DFT results

| crystal | method | undoped Seebeck coefficient (best conducting, 900 K) [μV/K] | undoped Seebeck coefficient (second, 900 K) [μV/K] | undoped Seebeck coefficient (third, 600 K) [μV/K] | undoped Seebeck coefficient (third, 900 K) [μV/K] |
|---|---|---|---|---|---|
| monoclinic sodium metathioantimonite | r²SCAN with spin–orbit coupling | -130 | -217 | 888 | 612 |